First-principles data

Calculations on In1 Nb1 O2 in No. 166 with MACE-MPA-0 (machine-learned potential) yield a cell volume (hexagonal axes) of 182.5 Å³, a number of formula units Z of 3 and a volume per atom of 15.21 Å³.
With DFT-r2SCAN, we obtain for Bi1 Ti2 in No. 139 a unit-cell volume of 116.2 Å³, a number of formula units Z of 2 and a volume per atom of 19.37 Å³.
Calculations on AgZn2GaSe4 in I-42m with DFT-r2SCAN yield a unit cell volume of 380.2 Å³, a number of formula units Z of 2 and a volume per atom of 23.76 Å³.
With r2SCAN+D3(BJ)-ATM, we obtain for Sc5SeTe4 in R-3m a unit cell volume (hexagonal axes) of 722.0 Å³, a number of atoms in the cell of 30 and a volume per atom of 24.07 Å³.
Calculations on MoSeS in P-6m2 with DFT-r2SCAN yield a unit cell volume (Z = 2) of 122.4 Å³.
Calculations on Zn4Hg4SeSTe6 in Cm with DFT-r2SCAN yield a unit-cell volume of 958.9 Å³, a number of atoms in the cell of 32 and a volume per atom of 29.97 Å³.
With r2SCAN+rVV10, we obtain for α-PbO2-type SnO2 in Pbcn a unit cell volume of 141.2 Å³, a number of atoms in the cell of 12 and a volume per atom of 11.77 Å³.
With PET-OMat-S (machine-learned potential), we obtain for Ag1 Ni1 Zr2 in No. 225 a unit-cell volume of 295.4 Å³ and a number of atoms in the cell of 16.
With DFT-r2SCAN, we obtain for Co1 Cu1 Sn4 in No. 123 a cell volume of 123.2 Å³, a number of formula units Z of 1 and a volume per atom of 20.54 Å³.
With r2SCAN+U, we obtain for Fr2PuBr6 in Fm-3m a cell volume V (Z = 4) of 1437 Å³.
With SevenNet-0 (machine-learned potential), we obtain for Hf2 N7 Ti2 Zr3 in No. 12 a unit cell volume of 318.9 Å³ and a number of formula units Z of 2.
With AM05, we obtain for Cd2 Hg4 S5 Se1 in No. 8 a volume of the unit cell (24 atoms) of 615.5 Å³.
Calculations on C22H40N2O4 in P-1 with r2SCAN+rVV10 yield a cell volume (68 atoms) of 542.0 Å³.
Calculations on Al1 Bi2 In4 Sb3 in No. 1 with DFT-r2SCAN yield a unit cell volume (10 atoms) of 351.8 Å³ and a volume per atom of 35.18 Å³.
Calculations on Mo1 O5 V1 in No. 62 with DFT-r2SCAN yield a volume of the conventional unit cell of 369.9 Å³ and a number of formula units Z of 4.
Calculations on C$_{16}$H$_{8}$F$_{6}$O$_{2}$ in No. 14 with r2SCAN+rVV10 yield a cell volume (64 atoms) of 646.4 Å³.
With DFT-PBEsol, we obtain for ZrSi2N4 in Fd-3m a unit-cell volume (56 atoms) of 559.2 Å³.
Calculations on Cs2 F6 Ga1 Na1 in No. 225 with DFT-HSE06 yield a volume of the conventional unit cell (40 atoms) of 671.9 Å³.
Calculations on Eu1 Se4 Si1 Zn1 in No. 40 with DFT (LDA) yield a volume of the unit cell (Z = 4) of 660.5 Å³ and a volume per atom of 23.59 Å³.
With DFT-PBE, we obtain for Cl1 Cs6 I1 O2 in No. 187 a unit cell volume of 411.9 Å³, a number of formula units Z of 1 and a volume per atom of 41.19 Å³.
Calculations on C2 V1 W1 in No. 25 with DFT-r2SCAN yield a unit-cell volume (Z = 1) of 39.37 Å³.
With DFT (LDA), we obtain for Bi1 O1 S1 in No. 139 a conventional cell volume of 219.5 Å³, a number of atoms in the cell of 12 and a volume per atom of 18.29 Å³.
Calculations on As3 P1 Rh4 Ti4 in No. 215 with TPSS yield a unit cell volume (12 atoms) of 198.4 Å³.
Calculations on Ir1 Ni11 in No. 164 with DFT-r2SCAN yield a conventional cell volume (Z = 1) of 131.3 Å³.